At the DFT-r2SCAN level, RuCoPdSi6 (space group Imm2) shows a cell volume V (18 atoms) of 254.6 Å³.